First-principles data

Q: What does hybrid DFT (HSE06) give for K₂MnPdF₆ [P2₁/c]?
A: The heat of formation is -2.50 eV atom⁻¹.

Task: estimate the DFT (r2SCAN) result for Na₅RhSb₂ [Ibam].
Answer: heat of formation -0.34 eV atom⁻¹

Q: What does DFT (r2SCAN) give for U₂Co₂Al [P4/mbm]?
A: The heat of formation is -0.15 eV atom⁻¹.

Q: What does r2SCAN+U give for CsNiF₄ [Pmma]?
A: The heat of formation is -2.34 eV atom⁻¹.

Task: estimate the r2SCAN+rVV10 result for niobium dioxide fluoride [Pma2].
Answer: heat of formation -3.08 eV atom⁻¹

Task: estimate the DFT (r2SCAN) result for Li₃Pt₂Ag [P3̄m1].
Answer: heat of formation -0.45 eV atom⁻¹

Task: estimate the DFT (r2SCAN) result for Li₉Y [R3̄m] (NM calculation).
Answer: heat of formation 0.06 eV atom⁻¹

Task: estimate the DFT (r2SCAN) result for anhydrous magnesium sulfate [P3₁21].
Answer: heat of formation -2.07 eV atom⁻¹
When MgSO4 (orthorhombic) is measured, the formation enthalpy is -1284.9 kJ/mol, or -2.2195 eV/atom (298 K).

Task: estimate the r2SCAN+rVV10 result for KAgBr₂ [P3m1].
Answer: heat of formation -1.12 eV atom⁻¹

Task: estimate the DFT (r2SCAN) result for Mn₃Ni₅As₄ [Pm].
Answer: heat of formation -0.34 eV atom⁻¹

Q: What does DFT (r2SCAN) give for MgZrS₂ [P6₃/mmc] (NM calculation)?
A: The heat of formation is -1.66 eV atom⁻¹.

Task: estimate the r2SCAN+rVV10 result for KZnAuS₂ [Cmme].
Answer: heat of formation -0.86 eV atom⁻¹

Task: estimate the r2SCAN+rVV10 result for magnesium chlorite [Ccce].
Answer: heat of formation -0.72 eV atom⁻¹

Task: estimate the DFT (r2SCAN) result for BaGeF4 [P4/nmm].
Answer: heat of formation -3.21 eV atom⁻¹

Q: What does r2SCAN+U give for CaNi₂O₄ [Imma]?
A: The heat of formation is -1.56 eV atom⁻¹.

Q: What does DFT (r2SCAN) give for TlRaLaF₆ [I4mm]?
A: The heat of formation is -3.70 eV atom⁻¹.